Calculated properties

Calculations on Ba₂SrY₂Cu₂PtO₁₀ (space group C2/m) with hybrid DFT (HSE06) yield a largest sphere-integrated Cu moment magnitude of 0.70 μ_B.

Calculations on TiCoGe (space group P-62m) (+3.6% biaxial strain in the (0001) plane, other dimensions held) with DFT (r2SCAN) (remark: doubtful: the cells may be in different spin or electronic states, so their differences needn't come from the stated change) yield a near-Fermi-level density of states (DOS, window half-width ≈ 0.2 eV) of 0.583 states/eV per atom, a spin polarisation near the Fermi level of -3.35 %, a maximum spin magnetic moment on a single atom of 1.391 μ_B, a strain-induced change in total energy of 14.66 meV atom⁻¹ and an average in-plane stress (σxx + σyy)/2 (tensile > 0) of 5.932 GPa.